DFT results

formula & space group & functional & result \\
\hline
Mg2Rh & I4/mmm & r2SCAN+rVV10 & largest principal value of the plasma frequency tensor 6.47 eV; ħω_p,max − ħω_p,min 1.39 eV \\
CuPt$_{2}$Fe$_{3}$ & Cmmm & r2SCAN+rVV10 & largest principal value of the plasma frequency tensor 6.04 eV; majority-minus-minority spin difference in the squared Drude plasma frequency Δ(ω_p²) 18.4 eV² \\
ReMo$_{2}$KTe$_{3}$ & P2$_{1}$/m & r2SCAN+rVV10 & largest principal value of the plasma frequency tensor 3.75 eV; ħω_p,max − ħω_p,min 3.37 eV \\
Nb5Ni4P4 & I4/m & r2SCAN+rVV10 & largest principal value of the plasma frequency tensor 2.60 eV; ħω_p,max − ħω_p,min 0.28 eV \\
Zn$_{3}$Rh$_{2}$Y & P6/mmm & r2SCAN+rVV10 & largest principal value of the plasma frequency tensor 5.98 eV; ħω_p,max − ħω_p,min 1.73 eV \\
TaScCN & P4/nmm & r2SCAN+rVV10 & largest principal value of the plasma frequency tensor 5.98 eV; ħω_p,max − ħω_p,min 4.84 eV \\
Ru$_{3}$Hf$_{2}$LuSi$_{3}$ & Amm2 & r2SCAN+rVV10 & largest principal value of the plasma frequency tensor 6.25 eV; ħω_p,max − ħω_p,min 4.81 eV \\
BaZr2Se4 & P21/m & r2SCAN+rVV10 & largest principal value of the plasma frequency tensor 3.41 eV; ω$_{p}$,mid/ω$_{p}$,min 2.9 \\
Ga$_{5}$Au$_{2}$Sr & P4mm & r2SCAN+rVV10 & largest principal value of the plasma frequency tensor 6.32 eV; ħω_p,max − ħω_p,min 2.51 eV \\
Pt$_{6}$PrB$_{2}$ & P6/mmm & r2SCAN+rVV10 & largest principal value of the plasma frequency tensor 5.70 eV; ħω_p,max − ħω_p,min 0.60 eV \\
NbLaSrO$_{4}$ & I4mm & r2SCAN+rVV10 & largest principal value of the plasma frequency tensor 3.11 eV; ħω_p,max − ħω_p,min 2.22 eV \\
Pt$_{2}$Sr$_{2}$I & P6$_{3}$/mmc & r2SCAN+rVV10 & largest principal value of the plasma frequency tensor 3.36 eV; ω$_{p}$,mid/ω$_{p}$,min 2.8 \\
Y2Zn6Ge3 & P-62m & r2SCAN+rVV10 & largest principal value of the plasma frequency tensor 2.59 eV; ħω_p,max − ħω_p,min 0.54 eV \\
LuRhSn & P-62m & r2SCAN+rVV10 & largest principal value of the plasma frequency tensor 4.35 eV; ħω_p,max − ħω_p,min 1.12 eV \\
Nb$_{2}$Sc$_{6}$C$_{5}$ & R$\bar{3}$m & r2SCAN+rVV10 & largest principal value of the plasma frequency tensor 3.93 eV; ħω_p,max − ħω_p,min 3.30 eV \\